| Formula | Space group | System | Theory | Result | measured |
|---|---|---|---|---|---|
| Rb₂Hg(SeO₃)₂ | R-3m | - | r²SCAN shifted to the HSE06 gap | refractive index at 589 nm (across c) 1.91; refractive index at 589 nm (along c) 1.77 | - |
| Rb₃TlI₄ | I4/mmm | - | r²SCAN+rVV10 | volume 46.9 Å³/atom | - |
| Nd₂AuP₃ | Pnma | - | r2SCAN meta-GGA | permittivity at 633 nm (ε1) 12; permittivity at 633 nm (ε2) 15 | - |
| RuRhPd | P4/nmm | - | r2SCAN meta-GGA | field gradient Vzz (Pd) 0.27 ×10²¹ V/m²; field gradient's asymmetry (Pd) 0.00; quadrupole coupling size (Pd) 4.31 MHz; highest NQR line (Pd) 1.29 MHz | - |
| Sr2Pt3Ga5 | Ibam | - | r2SCAN meta-GGA | colour CIELAB (L*) 79; colour CIELAB (a*) 2; colour CIELAB (b*) 9; colour CIELAB (C*) 9 | - |
| BaIr₂O₆ | P-31m | - | MS-B86bl | volume 15.6 Å³/atom | - |
| Sr2NiCu3Si2 | P3m1 | - | r2SCAN meta-GGA | nearest neighbours (Ni–Si) 2.37 Å; nearest neighbours (Cu–Si) 2.39 Å; nearest neighbours (Sr–Ni) 2.95 Å; nearest neighbours (Sr–Cu) 3.00 Å | - |
| Ca3Ru2O7 | Cmc21 | - | r2SCAN meta-GGA | magnetisation 0.32 T; spin polarisation at Fermi level -100 % | - |
| Mg5Au3 | I4/mcm | - | r2SCAN meta-GGA | bulk modulus 76 GPa | - |
| Rb2BeF4 | Pnma | - | r2SCAN meta-GGA | distance to the next valence band 0.00 eV | - |
| wurtzite HgS | - | - | DFT (PBEsol) | density 7.614 g/cm³; mean distance to the nearest neighbour 2.542 Å; lattice constant a 4.158 Å; lattice constant c 6.778 Å; mean distance from the S site to its 4 nearest neighbours 2.545 Å | HgS (trigonal, red, P3121): density 8.1 g/cm³ (293 K) |
| Ca₆HfO₈ | Fm-3m | start: r²SCAN | GW (G0W0 from r²SCAN) | calculated band gap 6.99 eV | - |
| SrAg₂MgCl₆ | R3 | - | r²SCAN+rVV10 shifted to the HSE06 gap | refractive index at 589 nm (across c) 1.82; refractive index at 589 nm (along c) 1.81 | - |
| Zn4(P2S6)3 | C2/m | As on S's site, site 4i at 0.4 0 0.12, in the growth that favours it most | r²SCAN+rVV10 with HSE06 band edges | formation energy with Fermi level in mid gap 1.15 eV | - |
| MgCoCuZn₂As₃ | R3m | - | r²SCAN+rVV10 | volume 17.2 Å³/atom | - |
| LaB12 | Fm-3m | - | r2SCAN meta-GGA | density 4.02 g/cm³; cohesive energy 6.21 eV/atom; states at Fermi level 0.084 per eV per atom | - |